Computed values

Within DFT (PBEsol), TiCoNi4Al8 in #10 is found to have an average volume per atom of 13 Å³ per atom.